First-principles data

- C₁₂H₇N₂O₇Pr (Cc): r²SCAN+rVV10 (remark: 4f levels left out) hydrostatic pressure coefficient of the energy gap -76.8 meV/GPa, calculated V(dE_g/dV) 2.33 eV, calculated change in the smallest direct energy gap per unit volumetric strain 2.29 eV, bulk modulus under hydrostatic loading 30.4 GPa